DFT results

Task: estimate the r2SCAN+rVV10 result for CoPt(100) [P4/mmm] on a CdTe(110) [F-43m] substrate.
Answer: shortest interatomic distance across the interface 2.64 Å and interface dipole 0.369 eV

Q: What does r2SCAN give for yttrium rhodium phosphide (Y3Rh7P2) [No. 65]?
A: The ε2 at 0.5 eV excluding the intraband (Drude) term is 50, the ε2 at 0.75 eV excluding the intraband (Drude) term is 43, the ε2 at 1 eV excluding the intraband (Drude) term is 37, the ε2 at 1.25 eV excluding the intraband (Drude) term is 37, the ε2 at 1.5 eV excluding the intraband (Drude) term is 30 and the ε2 at 2 eV excluding the intraband (Drude) term is 26.

Task: estimate the HSE06 result for LiSbO3 [Pnna].
Answer: high-frequency dielectric constant 3.44, RI 1.85, n_max − n_min 0.128, below-bandgap Fresnel reflectance 0.090 and high-frequency polarizability α∞ 5.80 Å³ per formula unit

Q: What does r2SCAN give for K3Sb4O10(BO3) [P-1]?
A: The average QTAIM charge of K is 0.88 e, the average QTAIM charge of Sb is 3.10 e, the average QTAIM charge of B is 2.43 e and the average QTAIM charge of O is -1.34 e.